Computed values

Q: What does MACE-MPA-0 (machine-learned potential) give for NbCo in P4/mmm?
A: The cell volume (2 atoms) is 28.55 Å³.

Task: estimate the DFT-r2SCAN result for rhombohedral MnCoS₂ in R3̄m, no. 166.
Answer: cell volume (hexagonal axes) 191.6 Å³ and number of formula units Z 3